DFT results

Formula, Symmetry, Theory, Result
GdNiZn2Al2, "Cmcm, orthorhombic", PBE+U, conventional cell volume 413.3 Å³; number of formula units Z 4
ZrHfO4, "I41/a, tetragonal", PET-OMAD-S (machine-learned potential), unit cell volume 263.5 Å³; number of atoms in the cell 24
ZnTe2O5, "Pbcn, orthorhombic", GGA-PBEsol, cell volume V (Z = 4) 462.8 Å³
HfPtS4, "P2/m, monoclinic", PBE+D3(BJ), volume of the conventional unit cell 119.1 Å³; number of atoms in the cell 6